Task: estimate the r²SCAN result for GaAl₂CrS₆ in C2/c, #15.
Answer: phonon cut-off frequency ν_max 518 1/cm, highest zone-centre LO frequency 518 1/cm, average phonon wavenumber 258 1/cm, Debye temperature from the mean lattice vibrational frequency 495 K, maximum phonon gap 20 1/cm and vibrational energy at 0 K 48.0 meV per atom

Q: What does r2SCAN+rVV10 give for a (100)-oriented surface of Na₄Ge₂Se₅ in P-1, #2 (a half layer of Na termination above Se and Na, from the bulk band edges)?
A: The surface electron affinity is 2.8 eV.

Q: What does r²SCAN give for ZrPt₂SSe₅ in P3m1, #156?
A: The DOS near E_F (about ±0.2 eV) is 0.100 states/eV per atom.

Task: estimate the HSE result for TaVCo₂Ge₂ in Pm, #6.
Answer: calculated band gap E_g 1.6 eV